First-principles data

Formula & Space group & Case & Functional & Remark & Result \\
\hline
Bi$_5$SbTe$_8$S & Cm & - & rev-vdW-DF2 & - & hole conductivity effective mass (directional harmonic mean) 0.258 m_0; alloy formation enthalpy from the Cm parent compounds Bi$_5$SbTe$_9$ and Bi$_5$SbS$_9$ 11.29 meV per atom \\
Ca3PdAg3 & C2/m & - & r²SCAN & - & n(Pd 4d) per atom summed over filled states 9.7; occupied Pd 4d band center relative to the Fermi level -2.58 eV; n(Ag 4d) per atom summed over filled states 9.9; occupied Ag 4d band center relative to the Fermi level -5.04 eV \\
MgS$_2$O$_6$·6H$_2$O & P$\bar{1}$ & - & r2SCAN+rVV10 & - & electron effective mass for density of states calculations 1.7 m_0; effective density of states in the conduction band at 300 K 5.5e+19 cm^-3; energy distance from the lowest conduction band to the next 0.52 eV; effective hole mass 6.2 m_0; valence-band density-of-states effective mass 8.8 m_0; effective density of states at the valence band edge at 300 K 6.6e+20 cm^-3 \\
(010)-oriented SrGa$_2$S$_4$ surface & Cccm & top layer half a plane of Sr, then S, from the bulk band edges & r²SCAN & - & surface ionization energy 4.6 eV \\
monoclinic N$_2$O$_4$ & - & - & optB86b-vdW & - & net magnetic moment μ 0.0 μ_B/atom \\
TbRhZn & Pnma & dilute Al solute & r²SCAN & it replaces Zn & enthalpy of dissolution per solute atom at saturation 0.01 eV; solute relaxation volume 1.5 Å³ per solute atom \\
AcCd$_5$ & P6/mmm & - & r²SCAN & - & volume-specific absorption cross-section σ$_{abs}$/V of a small sphere in H₂O (400–700 nm) 12 μm²/μm³; volume-specific absorption cross-section σ$_{abs}$/V of a small sphere in H₂O (700–1350 nm) 3.7 μm²/μm³ \\
SrZrSi$_2$O$_7$ & C2 & at a temperature of 600 K & r²SCAN & - & lattice contribution to the thermal conductivity parallel to a 2.2 W m-1 K-1; κ$_{lat}$ (b axis) 1.5 W m-1 K-1; phonon thermal conductivity parallel to c 2.1 W m-1 K-1 \\
Ba$_7$Bi$_4$O & C2/m & - & r2SCAN+SOC & The undoped crystal's own electrons and holes change the coefficient by 10 μV/K or more up to 10¹⁸ per cm³ at 600 K and up to 10¹⁹ at 900 K, and the second set's often at heavier doping and lower temperature too. Those values, of which some even have their sign reversed, hang on the gap, and on giving electrons and holes the same relaxation time. r2SCAN usually makes a gap too narrow. HSE06 gives these bands a gap of 1.09 eV & ratio of electrical conductivity to relaxation time along the highest-conductivity axis at 600 K without doping 0.0016 ×10¹⁸ per Ω m s; ratio of electrical conductivity to relaxation time along the highest-conductivity axis at 900 K without doping 0.048 ×10¹⁸ per Ω m s; σ$_2$/τ (undoped, 600 K) 0.00074 ×10¹⁸ per Ω m s; σ$_2$/τ (undoped, 900 K) 0.023 ×10¹⁸ per Ω m s; smallest principal value of intrinsic σ/τ at 600 K 0.00063 ×10¹⁸ per Ω m s; smallest principal value of intrinsic σ/τ at 900 K 0.021 ×10¹⁸ per Ω m s \\
GaS/TeO$_2$ bilayer & - & - & r2SCAN+rVV10 with HSE06 band edges & - & CBM of GaS relative to TeO$_2$ -0.576 eV \\
CrGe & Amm2 & - & r²SCAN & - & average net Bader charge per Cr atom 0.55 e; average net Bader charge per Ge atom -0.55 e \\
YScH$_2$Cl$_4$ & P$\bar{6}$m2 & - & r2SCAN+rVV10 & - & n(Y 4d) per atom summed over filled states 1.9; n(Sc 3d) per atom summed over filled states 1.6; n(H 1s) per atom summed over filled states 1.2; H 1s-band center vs. VBM (occupied states) -2.48 eV; n(Cl 3p) per atom summed over filled states 5.4; Cl 3p-band center vs. VBM (occupied states) -2.63 eV \\
Y$_3$Pd$_2$In$_3$ & P$\bar{6}$2m & - & PBEsol & - & cell volume per atom 23 Å3/atom \\
MgCu2ZnGa2 & P-3m1 & - & HSE06 & - & N(E) within ~0.2 eV of E$_F$ 0.241 states/eV per atom; elastic tensor component C$_{11}$ 156.0 GPa; elastic tensor component C$_{12}$ 68.18 GPa; elastic tensor component C$_{13}$ 49.72 GPa; elastic tensor component C$_{33}$ 64.64 GPa; elastic tensor component C$_{44}$ -5.26 GPa \\
Sr3Pd2Sn7 & Cmmm & - & r²SCAN & - & 4d-projected local density of states at the Fermi level per eV per strontium atom 0.36; 4d-projected local density of states at the Fermi level per eV per palladium atom 0.22; 5s-projected local density of states at the Fermi level per eV per tin atom 0.074; 5p-projected local density of states at the Fermi level per eV per tin atom 0.45 \\
Hf$_2$IrGe & P2$_1$/m & - & r²SCAN & - & real part of the dielectric function at 633 nm 3.7; imaginary part of the dielectric constant at a wavelength of 633 nm 18 \\
Sc$_4$Ag$_3$Zn$_2$ & C2/m & - & r²SCAN & - & formation energy per atom -0.2 eV per atom \\
Cu$_{4}$ScLa & #191 & (0001) slab & r2SCAN+rVV10 & - & WF 2.4 eV \\
Cu$_4$AgAu$_3$ & I4/mmm & - & r²SCAN & - & interband contribution to ε$_2$ at 0.5 eV 40; interband contribution to ε$_2$ at 0.75 eV 12; interband contribution to ε$_2$ at 1 eV 4.6; interband contribution to ε$_2$ at 1.25 eV 2.5; interband contribution to ε$_2$ at 1.5 eV 1.6; interband contribution to ε$_2$ at 2 eV 6.0 \\
Na$_2$H$_2$ClF$_3$ & Pm & - & HSE06 & - & frequency of the lowest Γ-point optical mode (negative values denote imaginary frequencies) 58.86 cm-1 \\
ScPS2 & C2/c & - & OFR2 & - & N(E) within ~0.2 eV of E$_F$ 0.413 states/eV per atom \\
Ba2CaTeO6 & Fm-3m & (111) surface, ending in half a plane of Ca over Ba, from the bulk band edges & r²SCAN & - & CBM depth below vacuum -0.7 eV \\
Pmc2$_1$ AlGaN$_2$(100) [wurtzite (11-20)]/Pmc2$_1$ AlInN$_2$(010) [wurtzite (10-10)] heterointerface & - & - & r2SCAN+rVV10 with HSE06 band edges & - & VBM of AlGaN$_2$ relative to AlInN$_2$ -0.59 eV; CBM of AlGaN$_2$ relative to AlInN$_2$ 1.28 eV \\
Ta4W & - & (100) film, about 7 Å thick ({210} on the underlying cubic axes), with Nb for the outermost Ta & r²SCAN & - & WF 3.9 eV \\